{"formula": "tetragonal HfTiO4", "sg": "I-4m2", "xc": "DFT-PBEsol", "conventional cell volume [Å³]": 151.3, "number of atoms in the cell": 12}
{"formula": "rhombohedral Fe", "sg": "R-3m", "xc": "DFT-PBEsol", "conventional cell volume (hexagonal axes, 9 atoms) [Å³]": 88.54}
{"formula": "monoclinic Sr3WS6", "sg": "C2/m", "xc": "DFT-HSE06", "conventional cell volume [Å³]": 511.8, "number of formula units Z": 2}
{"formula": "NaAg2TlCl6", "sg": "R3", "xc": "vdW-DF3-opt2", "conventional cell volume (hexagonal axes) [Å³]": 739.4, "number of formula units Z": 3}
{"formula": "orthorhombic AuSn8Sb", "sg": "C222", "xc": "DFT-PBE", "conventional cell volume (20 atoms) [Å³]": 566.4, "volume per atom [Å³]": 28.32}
{"formula": "antiperovskite Ni3ZnC", "xc": "DFT-PBEsol", "conventional cell volume (5 atoms) [Å³]": 51.47}
{"formula": "rhombohedral NaYO2", "sg": "R-3m", "xc": "DFT-PBEsol", "conventional cell volume (hexagonal axes) [Å³]": 164.4, "number of atoms in the cell": 12, "volume per atom [Å³]": 13.70}
{"formula": "hexagonal H6SiC2P2O6", "sg": "P6_3", "xc": "r2SCAN+rVV10", "conventional cell volume (Z = 2) [Å³]": 363.1, "volume per atom [Å³]": 10.68}
{"formula": "rhombohedral LuGaO3", "sg": "R3c", "xc": "DFT-PBEsol", "conventional cell volume (hexagonal axes, 30 atoms) [Å³]": 338.8}
{"formula": "cubic CoRuAl2", "sg": "Fm-3m", "xc": "DFT-PBE", "conventional cell volume (Z = 4) [Å³]": 202.2}
{"formula": "pyroxene NaVGe2O6", "xc": "PBE+U", "conventional cell volume [Å³]": 488.4, "number of formula units Z": 4}
{"formula": "rhombohedral Pd4Al3", "sg": "R-3", "xc": "DFT-r2SCAN", "conventional cell volume (hexagonal axes) [Å³]": 601.0, "number of formula units Z": 6, "volume per atom [Å³]": 14.31}
{"formula": "rhombohedral TlIH6", "sg": "R-3m", "xc": "DFT-r2SCAN", "conventional cell volume (hexagonal axes) [Å³]": 300.2, "number of formula units Z": 3}
{"formula": "orthorhombic In2GaN3", "sg": "Cmc2_1", "xc": "PET-OMat-S+D3(BJ) (machine-learned potential)", "conventional cell volume [Å³]": 340.3, "number of atoms in the cell": 24}
{"formula": "rhombohedral Cs2FCl", "sg": "R-3m", "xc": "DFT-PBEsol", "conventional cell volume (hexagonal axes) [Å³]": 394.2, "number of atoms in the cell": 12, "volume per atom [Å³]": 32.85}
{"formula": "tetragonal Ag6Zn7", "sg": "I4/mmm", "xc": "DFT-r2SCAN", "conventional cell volume (26 atoms) [Å³]": 399.6, "volume per atom [Å³]": 15.37}
{"formula": "Sc2InS", "sg": "R3m", "xc": "r2SCAN+SOC", "conventional cell volume (hexagonal axes, 12 atoms) [Å³]": 251.8, "volume per atom [Å³]": 20.98}
{"formula": "hexagonal La8Te", "sg": "P-62m", "xc": "PET-OMat-S (machine-learned potential)", "conventional cell volume (Z = 1) [Å³]": 324.2, "volume per atom [Å³]": 36.03}
{"formula": "triclinic FeSi4As3P", "sg": "P1", "xc": "SevenNet-l3i5 (machine-learned potential)", "conventional cell volume [Å³]": 159.0, "number of atoms in the cell": 9}
{"formula": "orthorhombic BaSr2InGaSn2", "sg": "Imm2", "xc": "MACE-MPA-0 (machine-learned potential)", "conventional cell volume [Å³]": 477.5, "number of formula units Z": 2}
{"formula": "cuprite Cu2O", "xc": "vdW-DF-cx", "conventional cell volume (Z = 2) [Å³]": 77.20}
{"formula": "monoclinic Na2LaSbTe4", "sg": "P2/m", "xc": "DFT-r2SCAN", "conventional cell volume [Å³]": 267.7, "number of atoms in the cell": 8, "volume per atom [Å³]": 33.46}
{"formula": "CdS5", "sg": "Pmn21", "xc": "PBE+D3(BJ)", "conventional cell volume (12 atoms) [Å³]": 333.0}
{"formula": "tetragonal Ti2Pt", "sg": "I4/mmm", "xc": "HISS+SOC", "conventional cell volume (Z = 2) [Å³]": 93.52, "volume per atom [Å³]": 15.59}
{"formula": "CsRbAl2BrCl5", "sg": "Imm2", "xc": "DFT (LDA)", "conventional cell volume [Å³]": 534.3, "number of formula units Z": 2}
{"formula": "tetragonal AgCuAl6", "sg": "P4/mmm", "xc": "DFT-r2SCAN", "conventional cell volume [Å³]": 124.8, "number of formula units Z": 1}
{"formula": "Ca2Pb3As3O12Cl", "sg": "P63/m", "xc": "DFT-PBEsol", "conventional cell volume [Å³]": 637.9, "number of atoms in the cell": 42}
{"formula": "B1 ScAs", "xc": "r2SCAN+rVV10", "conventional cell volume [Å³]": 162.6, "number of atoms in the cell": 8, "volume per atom [Å³]": 20.32}
{"formula": "MnMo4", "sg": "R-3m", "xc": "DFT (LDA)", "remark": "not the ground state; doubtful", "conventional cell volume (hexagonal axes) [Å³]": 213.6, "number of atoms in the cell": 15, "volume per atom [Å³]": 14.24}
{"formula": "Sc2AlGa3N6", "sg": "P2/m", "xc": "DFT-r2SCAN", "conventional cell volume (Z = 1) [Å³]": 119.8, "volume per atom [Å³]": 9.982}
{"formula": "tetragonal Zr3AuZn2", "sg": "P4mm", "xc": "r2SCAN+D3(BJ)-ATM+SOC", "conventional cell volume [Å³]": 113.1, "number of formula units Z": 1}
{"formula": "rhombohedral Ti2Co3Al", "sg": "R-3m", "xc": "SevenNet-l3i5 (machine-learned potential)", "conventional cell volume (hexagonal axes) [Å³]": 231.6, "number of atoms in the cell": 18, "volume per atom [Å³]": 12.87}